| formula | symmetry | case | method | energy of substitution [eV] |
|---|---|---|---|---|
| SrCaPb | Pnma | In substituting for Pb, 1 in 8 | PBEsol | 0.97 |
| Co7Ti4Ge6 | Im-3m, no. 229 | point defect W_Ge, substitution level 1/12 | r2SCAN | 1.54 |
| GaMo2C MAX phase | - | point defect Mn_Mo, substitution level 1/16 | PBEsol | 0.18 |
| PtIr2 | I4/mmm, no. 139 | point defect Ga_Pt, substitution level 1/9 | SevenNet-0 (machine-learned potential) | -1.08 |